First-principles data

Ag1 Au1 Te1 (space group P2₁/c, #14) | DFT (r2SCAN) | cell volume V (12 atoms): 305.9 Å³
zinc-blende GeSi | HSE06+D3 | cell volume V: 165.8 Å³ | number of atoms in the cell: 8
YAlO2S (space group P4mm) | DFT (LDA) | cell volume V: 69.87 Å³ | number of atoms in the cell: 5 | volume per atom: 13.97 Å³
Al1 Ga5 P6 (space group Cm, #8) | PET-MAD-S 1.6 (machine-learned potential) | cell volume V: 486.6 Å³ | number of atoms in the cell: 24 | volume per atom: 20.27 Å³
Ga1 Mg1 (space group P-1, #2) | DFT (r2SCAN) | cell volume V: 303.5 Å³ | number of formula units Z: 8
Cd4Zn2SeS3Te2 (space group C2) | hybrid DFT (HSE06) | cell volume V: 647.4 Å³ | number of atoms in the cell: 24
Bi4 S1 Te5 (space group Cm, #8) | r²SCAN+rVV10 | cell volume V: 672.4 Å³ | number of atoms in the cell: 20
O3-sodium cobalt oxide | DFT (r2SCAN) | cell volume V (hexagonal axes, 12 atoms): 111.3 Å³